crystal; symmetry; method; result
Cs₂Rb₃AgCl₆; C2/m; r2SCAN+rVV10; "Cs-site Vzz -4.37 ×10²¹ V/m²; asymmetry parameter of the electric field gradient at Cs 0.38; modulus of the cesium nuclear quadrupole coupling e²Qq/h 0.362 MHz; highest Cs NQR frequency 0.076 MHz; Ag-site Vzz -12.1 ×10²¹ V/m²; asymmetry parameter of the electric field gradient at Ag 0.15"
HfZr₃Mn₈; R3m; r²SCAN; "Hf-site Vzz 3.17 ×10²¹ V/m²; asymmetry parameter of the electric field gradient at Hf 0.50; modulus of the hafnium nuclear quadrupole coupling e²Qq/h 259 MHz; highest Hf NQR frequency 54.0 MHz"